When Mo3Al2 in P4/mbm is calculated with WC, the DOS within ~0.2 eV of EF is 0.840 states/eV per atom.
When 72.9Nb2O5-14Ga2O3-13.1SiO2 glass (mol%) is calculated with r²SCAN+rVV10 (remark: a learned potential made the glass), the harmonic specific heat at 500 K is 0.591 J/g·K and the harmonic specific heat at 600 K is 0.614 J/g·K.
We ran r2SCAN meta-GGA on amorphous Zr62Si26Ti12 (remark: a learned potential made the glass) and found that its mass density ρm is 5.78 g cm⁻³.
We ran HSE06 hybrid DFT on Li4PaPu3S8 in R-3m and found that its calculated energy gap is 0.00 eV.
We ran r²SCAN+rVV10 shifted to the HSE06 gap on Sr2GeSe4 in P21/m and found that its calculated optical absorption onset relative to Eg is 0.12 eV, its absorption threshold for vertical transitions at α = 10 μm⁻¹ is 3.44 eV, its coefficient of direct absorption for 589 nm light is 0.00 per μm and its ideal solar conversion efficiency of a 0.5 micron thick PV cell without phonon-assisted absorption is 13.3 %.
We ran r²SCAN+rVV10 on ZrSnSe2 in R-3m and found that its zirconium 4d occupation number per atom is 2.9, its tin 5s occupation number per atom is 1.8, its normalized first moment of the occupied Sn 5s projected density of states about EF is -6.55 eV, its tin 5p occupation number per atom is 2.1, its normalized first moment of the occupied Sn 5p projected density of states about EF is -2.69 eV and its selenium 4p occupation number per atom is 4.5.
When Ca2Bi4Ti5O18 in Aea2 is calculated with r2SCAN meta-GGA, the minimum titanium–oxygen bond distance d_min is 1.76 Å, the minimum bismuth–oxygen bond distance d_min is 2.19 Å and the minimum calcium–oxygen bond distance d_min is 2.34 Å.
We ran r²SCAN+U on Cs2KNiF6 in I4/mmm and found that its mean atoms-in-molecules (AIM) charge on Cs is 0.92 e, its mean atoms-in-molecules (AIM) charge on K is 0.89 e, its mean atoms-in-molecules (AIM) charge on Ni is 1.74 e and its mean atoms-in-molecules (AIM) charge on F is -0.75 e.
We ran r²SCAN+U and HSE06 on betaII-lithium manganese silicate and found that its maximum thickness-shear-mode (TSM) coupling coefficient k² is 11.7 %, its maximum e31,f is 0.98 C/m2 and its highest piezoelectric harvester figure of merit is 14.0 GPa.
We ran r2SCAN meta-GGA on La3MgAl2 in P-3m1 and found that its interband ε2 at 0.5 eV is 48, its interband ε2 at 0.75 eV is 23, its interband ε2 at 1 eV is 34, its interband ε2 at 1.25 eV is 38, its interband ε2 at 1.5 eV is 35 and its interband ε2 at 2 eV is 25.
We ran r2SCAN meta-GGA on Rh2GaSi in P4/mmm and found that its lightness in the CIE L*a*b* color space is 76, its color coordinate a* is 2, its CIELAB b* is 1 and its chroma C* is 2.
When the (001) surface plane of Ni8Al in I4/mmm (5.2 Å film) is calculated with EAM (force field), the surface energy γ is 2.04 J/m^2.
We ran r²SCAN with HSE06 band edges on Si on V's site in RbCu2VS4 in Ama2 (in the growth that favours it most) (remark: further charges may be stable) and found that its ΔHf (EF = E_VBM + Eg/2) is 0.45 eV.
When the (010) surface plane of strontium selenite in P21/m (top layer O, then SrSeO) is calculated with r2SCAN meta-GGA, the energy of filled surface states above the top of the valence band is 0.16 eV and the isotropic part of the surface stress tensor (positive for tension) is -0.6 N/m.
We ran PET-MAD-S 1.6 (machine-learned potential) on Pt2AuCu in P63/mmc and found that its elastic stiffness coefficient c44 is 40.91 GPa, its νH is 0.359, its aggregate compressional wave velocity VP is 3.932 km s⁻¹, its transverse acoustic velocity vT in polycrystalline form is 1.844 km s⁻¹ and its θD from elastic constants is 250.4 K.
We ran r2SCAN meta-GGA on RbCaH2F in P4/mmm (+1.6% uniaxial strain along [100], other dimensions held) and found that its ε(0) is 11.1.
When CoAl2Si2 in C2/m is calculated with r2SCAN meta-GGA, the elastic stiffness constant C46 is -17.4 GPa.
We ran r2SCAN meta-GGA on CdAmTiSbO7 in Imma and found that its b-axis hole mass mh,b is 2.1 m0 and its m*h,a is 6.3 m0.
When Sc2CoPt in P4/mmm is calculated with r2SCAN meta-GGA, the principal EFG component Vzz at the Sc site is 0.53 ×10²¹ V/m², the scandium electric field gradient (EFG) asymmetry parameter is 0.00, the Sc NQCC (absolute value) is 2.81 MHz, the highest Sc NQR frequency is 0.601 MHz, the principal EFG component Vzz at the Co site is 1.32 ×10²¹ V/m² and the cobalt electric field gradient (EFG) asymmetry parameter is 0.00.
We ran r2SCAN meta-GGA on La5Mg4Sn in P4/mmm and found that its La 5d PDOS at EF (states/eV/La atom) is 1.18, its La 4f PDOS at EF (states/eV/La atom) is 0.11, its Sn 5s PDOS at EF (states/eV/Sn atom) is 0.046 and its Sn 5p PDOS at EF (states/eV/Sn atom) is 0.70.
When MgZnF4 in Pnc2 (at 300 K) is calculated with r2SCAN meta-GGA, the median MFP of heat-carrying phonons is 23 nm, the median group velocity of heat-carrying phonons is 3.0 km s⁻¹ and the median relaxation time of heat-carrying phonons is 6.7 ps.
When TlNpGeSe3 in P21/m is calculated with r²SCAN+rVV10, the principal EFG component Vzz at the Tl site is 13.5 ×10²¹ V/m², the thallium electric field gradient (EFG) asymmetry parameter is 0.53, the principal EFG component Vzz at the Ge site is -4.84 ×10²¹ V/m², the germanium electric field gradient (EFG) asymmetry parameter is 0.31, the Ge NQCC (absolute value) is 23.0 MHz and the highest Ge NQR frequency is 3.80 MHz.
We ran DFT (PBEsol) on NaMnSi2O6 pyroxene (spins ferromagnetic) and found that its maximum local spin moment is 3.604 μB.
We ran r2SCAN meta-GGA on Ce2Ni2In in P4/mbm and found that its DOS(EF) is 1.32 per eV per atom.